Computed values

- tetragonal Ti3Cu4 [I4/mmm, No. 139], under uniaxial strain of +0.5% in the [001] direction: MACE-MPA-0 (machine-learned potential) lowest optical phonon frequency at Γ (imaginary shown as negative) 106.5 cm⁻¹
- rhombohedral Cd3Zn4Se7 [R3m, No. 160], (0001) plane strained biaxially by -2%: MACE-MPA-0+D3(BJ) (machine-learned potential) lowest optical phonon frequency at Γ (imaginary shown as negative) 15.85 cm⁻¹
- Sc2N [P-3m1]: vdW-DF-cx lowest optical phonon frequency at Γ (imaginary shown as negative) 211.7 cm⁻¹
- tetragonal Cu2Co2PtNi [P4/mmm, No. 123], (001) plane strained biaxially by +1%: hybrid DFT (HSE06) (remark: doubtful) lowest optical phonon frequency at Γ (imaginary shown as negative) -186.4 cm⁻¹
- orthorhombic HfTaNbC2 [Imm2, No. 44], (001) plane strained biaxially by +2%: DFT (r2SCAN) lowest optical phonon frequency at Γ (imaginary shown as negative) 116.0 cm⁻¹
- rhombohedral Na2TaBiO6 [R3, No. 146], (0001) plane strained biaxially by +0.8%: DFT (r2SCAN) lowest optical phonon frequency at Γ (imaginary shown as negative) 16.36 cm⁻¹, ⟨ε∞⟩ 5.158, long-wavelength index of refraction (isotropic average) 2.271, optical anisotropy Δn (ne − no) 0.014
- tetragonal CsK2AgO2 [I4/mmm, No. 139]: DFT (r2SCAN) lowest optical phonon frequency at Γ (imaginary shown as negative) 58.73 cm⁻¹, κl,avg (300 K) 1.090 W/mK, in-plane (⊥ c) lattice thermal conductivity at 300 K 1.089 W/mK, c-axis κ_lat at 300 K 1.092 W/mK, κl,avg (300 K, no isotope scattering) 1.093 W/mK
- rhombohedral GeSi6C [R3m, No. 160], under uniaxial strain of +0.8% in the [1-100] direction: DFT (r2SCAN) lowest optical phonon frequency at Γ (imaginary shown as negative) 91.16 cm⁻¹
- orthorhombic La2Cu2Sn [Cmmm, No. 65]: hybrid DFT (HSE06) lowest optical phonon frequency at Γ (imaginary shown as negative) 65.03 cm⁻¹
- rhombohedral TaMoSi3C5 [R3m, No. 160]: DFT (r2SCAN) lowest optical phonon frequency at Γ (imaginary shown as negative) 71.22 cm⁻¹
- trigonal bismuth sulfide bromide (BiSBr) [P3m1, No. 156]: SevenNet-0+D3(BJ) (machine-learned potential) lowest optical phonon frequency at Γ (imaginary shown as negative) 66.31 cm⁻¹
- trigonal BaInP [P3m1, No. 156]: DFT (PBEsol) lowest optical phonon frequency at Γ (imaginary shown as negative) 92.05 cm⁻¹
- CsKCd2As2 [P-3m1]: PET-OMat-S+D3(BJ) (machine-learned potential) lowest optical phonon frequency at Γ (imaginary shown as negative) 40.24 cm⁻¹
- orthorhombic RuGa2 [Fddd, No. 70], under 4.5 GPa: DFT (PBEsol) lowest optical phonon frequency at Γ (imaginary shown as negative) 83.25 cm⁻¹
- tetragonal MnAl2 [P4/mmm, No. 123]: PET-OMat-S (machine-learned potential) lowest optical phonon frequency at Γ (imaginary shown as negative) 202.6 cm⁻¹
- orthorhombic Ti2VMoN2 [Imm2, No. 44], -3% strain along the [001] axis, no transverse cell relaxation: DFT (r2SCAN) lowest optical phonon frequency at Γ (imaginary shown as negative) 170.8 cm⁻¹
- Cd3Zn3SeTe5 [P3m1]: hybrid DFT (HSE06) lowest optical phonon frequency at Γ (imaginary shown as negative) 21.44 cm⁻¹
- tetragonal YScIn2N4 [P4mm, No. 99], ε_biax = +2% in the (001) plane, all other strains zero: hybrid DFT (HSE06) lowest optical phonon frequency at Γ (imaginary shown as negative) 39.54 cm⁻¹
- orthorhombic YAu4In [Cmmm, No. 65]: PET-OMat-S (machine-learned potential) lowest optical phonon frequency at Γ (imaginary shown as negative) 34.81 cm⁻¹
- TiPtSSe3 [Pm], +1.5% biaxial strain in the (100) plane: optB88-vdW lowest optical phonon frequency at Γ (imaginary shown as negative) 81.81 cm⁻¹
- tetragonal LaPtGe3 [I4mm, No. 107], under uniaxial strain of -1.5% in the [001] direction: MACE-MPA-0 (machine-learned potential) lowest optical phonon frequency at Γ (imaginary shown as negative) 69.19 cm⁻¹
- tetragonal AgAl3P2Se2 [P-4m2, No. 115]: DFT (r2SCAN) lowest optical phonon frequency at Γ (imaginary shown as negative) 38.69 cm⁻¹
- orthorhombic TaMoPt4 [Pmmm, No. 47]: PET-MAD-S 1.6 (machine-learned potential) lowest optical phonon frequency at Γ (imaginary shown as negative) 75.98 cm⁻¹
- tetragonal MgNbCo2 [P4/mmm, No. 123]: HSEsol lowest optical phonon frequency at Γ (imaginary shown as negative) 174.9 cm⁻¹